DFT-r2SCAN gives amorphous Si39Al36B25 oxide (remark: a learned potential made the glass) an ε(0) of 4.866. DFT-r2SCAN gives a-(SiO<sub>2</sub>)<sub>0.675</sub>(Al<sub>2</sub>O<sub>3</sub>)<sub>0.185</sub>(P<sub>2</sub>O<sub>5</sub>)<sub>0.139</sub> (remark: a learned potential made the glass) an ε(0) of 4.220. DFT-r2SCAN predicts that a-(In<sub>2</sub>O<sub>3</sub>)<sub>0.375</sub>(SnO<sub>2</sub>)<sub>0.529</sub>(Ga<sub>2</sub>O<sub>3</sub>)<sub>0.096</sub> (remark: a learned potential made the glass) has an ε(0) of 15.087. DFT-r2SCAN gives a-Si<sub>0.85</sub>Mg<sub>0.15</sub>O<sub>0.278</sub>N<sub>1.048</sub> (remark: a learned potential made the glass) an ε(0) of 8.253. DFT-r2SCAN gives a-(HfO<sub>2</sub>)<sub>0.57</sub>(SrO)<sub>0.43</sub> (remark: a learned potential made the glass) an ε(0) of 15.5. DFT-r2SCAN gives amorphous Zr67Y26Si7 oxynitride with 36% N (remark: a learned potential made the glass) an ε(0) of 25.905. DFT-r2SCAN gives a-(Ta<sub>2</sub>O<sub>5</sub>)<sub>0.58</sub>(Ga<sub>2</sub>O<sub>3</sub>)<sub>0.42</sub> (remark: a learned potential made the glass) an ε(0) of 15.467. DFT-r2SCAN gives a-Ge<sub>34</sub>As<sub>21</sub>Se<sub>45</sub> (at.%) (remark: a learned potential made the glass) an ε(0) of 13.098. DFT-r2SCAN gives a-Hf<sub>0.68</sub>Al<sub>0.32</sub>O<sub>0.978</sub>N<sub>0.575</sub> (remark: a learned potential made the glass) an ε(0) of 18.977. DFT-r2SCAN gives amorphous Sn17.2In11.7Al7.7O63.4 (remark: a learned potential made the glass) an ε(0) of 13.336. DFT-r2SCAN gives a-La<sub>0.38</sub>Zr<sub>0.25</sub>Al<sub>0.19</sub>Hf<sub>0.18</sub>O<sub>0.967</sub>N<sub>0.498</sub> (remark: a learned potential made the glass) an ε(0) of 21.862. DFT-r2SCAN gives a-Si<sub>0.68</sub>Sr<sub>0.27</sub>Al<sub>0.05</sub>O<sub>0.51</sub>N<sub>0.797</sub> (remark: a learned potential made the glass) an ε(0) of 10.038. DFT-r2SCAN gives a-(Ta<sub>2</sub>O<sub>5</sub>)<sub>0.3</sub>(Nb<sub>2</sub>O<sub>5</sub>)<sub>0.238</sub>(HfO<sub>2</sub>)<sub>0.277</sub>(GeO<sub>2</sub>)<sub>0.185</sub> (remark: a learned potential made the glass) an ε(0) of 16.653. DFT-r2SCAN predicts that a-(SiO<sub>2</sub>)<sub>0.464</sub>(Al<sub>2</sub>O<sub>3</sub>)<sub>0.225</sub>(B<sub>2</sub>O<sub>3</sub>)<sub>0.225</sub>(ZrO<sub>2</sub>)<sub>0.087</sub> (remark: a learned potential made the glass) has an ε(0) of 5.761. DFT-r2SCAN predicts that a-Si<sub>0.9</sub>Al<sub>0.1</sub>O<sub>0.482</sub>N<sub>0.979</sub> (remark: a learned potential made the glass) has an ε(0) of 7.583. DFT-r2SCAN predicts that a-(TiO<sub>2</sub>)<sub>0.61</sub>(BaO)<sub>0.39</sub> (remark: a learned potential made the glass) has an ε(0) of 16.9.